indium aluminum vanadium fluoride (InAlVF6) [P312, No. 149]; r2SCAN+U; Pugh's ductility index (B/G): 3.11; longitudinal sound velocity v_L: 4.13 km/s; v_t: 1.96 km/s; mean sound speed: 2.20 km/s; Debye temperature T_D: 262 K; minimum lattice thermal conductivity: 0.71 W m-1 K-1
(10-10) intermetallic RuIr2Co2 surface [P-3m1, No. 164], 9.2 Å thin film; DFT (r2SCAN); workfunction: 4.70 eV
RbAu3Se2 [P-3m1], holes; r2SCAN+SOC; (PF/τ)_max (300 K, abs(S) ≥ 100 μV/K): 5.8 ×10¹⁰ W/(m K² s)
GaGeO3 [P-31m]; DFT (r2SCAN); m_e*: 0.30 mₑ